Li3PO2S2 [Pc]
functional: r2SCAN+rVV10
cell volume per atom: 14 Å^3/atom

trigonal Ba₅N₂F₄ [P3m1, trigonal]
functional: HSE06
computed minimum vertical gap between the valence and conduction bands: 1.68 eV
crystal density: 5.23 g/cm3